Task: estimate the HSE03 result for LiFeI₄ (space group #10) (spins antiparallel between neighbouring (010) planes).
Answer: net spin moment 0.00 μ_B/atom

Q: What does r²SCAN+U give for VSb₄O₁₂ (space group #1)?
A: The net spin moment is 0.06 μ_B/atom.

Task: estimate the r²SCAN+U result for Ca2MnRuO6 (space group C2/m).
Answer: net spin moment 0.10 μ_B/atom

Q: What does r²SCAN+rVV10 give for RhF₅ (rhodium(V) fluoride) (space group #15)?
A: The net spin moment is 0.00 μ_B/atom.

Task: estimate the r2SCAN meta-GGA result for Sr₃Co₂Ga₃ (space group #12).
Answer: net spin moment 0.00 μ_B/atom

Task: estimate the r2SCAN meta-GGA result for Mn2Pd6Pt (space group C2/m).
Answer: net spin moment 0.00 μ_B/atom

Q: What does TASK give for Ni8N (space group Fm-3m) (spins alternating (111) planes)?
A: The net spin moment is 0.00 μ_B/atom.

Task: estimate the r2SCAN meta-GGA result for ZrTi₅Nb₂ (space group #42).
Answer: net spin moment 0.00 μ_B/atom

Task: estimate the r²SCAN+rVV10 result for Cs2NiTe2 (space group Cmmm).
Answer: net spin moment 0.00 μ_B/atom

Task: estimate the r2SCAN meta-GGA result for La₃MoO₆ (space group #193).
Answer: net spin moment 0.00 μ_B/atom

Q: What does DFT (PBEsol) give for RhCo3Ag3Cu (space group P-4m2) (-2.25% biaxial strain in the (110) plane, other dimensions held)?
A: The net spin moment is 0.72 μ_B/atom.

Q: What does LDA+U give for Ba₂V₂Se₂OF₂ (space group #139) (remark: not the ground state)?
A: The net spin moment is 0.67 μ_B/atom.

Q: What does SCAN give for cubic perovskite PbVO₃ (cell parameters taken from BaVO₃)?
A: The net spin moment is 0.20 μ_B/atom.

Q: What does r²SCAN+rVV10 give for CaMgPd (space group #62)?
A: The net spin moment is 0.00 μ_B/atom.

Q: What does r²SCAN+rVV10 give for Rb₂NpO₄ (space group #139)?
A: The net spin moment is 0.00 μ_B/atom.

Task: estimate the r2SCAN meta-GGA result for Ir4Pt2AlCo5 (space group I4/mmm).
Answer: net spin moment 1.10 μ_B/atom

Q: What does r²SCAN+rVV10 give for Cu₂FeI₄ (space group #121)?
A: The net spin moment is 0.00 μ_B/atom.

Q: What does r²SCAN+rVV10 give for Li₂MgSiTe₂Se₂ (space group #1)?
A: The net spin moment is 0.00 μ_B/atom.

Q: What does r²SCAN+U+rVV10 give for PtTiSF₆ (space group #59) (remark: the magnetic order is undecided)?
A: The net spin moment is 0.09 μ_B/atom.

Q: What does r2SCAN meta-GGA give for Nb₅MoNiCuB₆ (space group #8)?
A: The net spin moment is 0.00 μ_B/atom.

Task: estimate the r2SCAN meta-GGA result for WAl3 (space group C2/m).
Answer: net spin moment 0.00 μ_B/atom

Task: estimate the HSEsol result for Zn3MnS4 (space group P3m1).
Answer: net spin moment 0.00 μ_B/atom

Task: estimate the HSEsol result for Tl₂₄Mg₃CdCl₃₂ (space group #221).
Answer: net spin moment 0.00 μ_B/atom

Task: estimate the r²SCAN+U result for CaVO₂ (space group #166).
Answer: net spin moment 0.00 μ_B/atom